formula & case & theory & remark & E_vert(0→-1) referenced to the valence band maximum [eV] & E_c − E_vert(0→-1) [eV] \\
\hline
amorphous WO3 & Nb on W's site, mean over sites & HSE06 & this method missed its lab check; a learned potential made the glass & 3.24 & 0.52 \\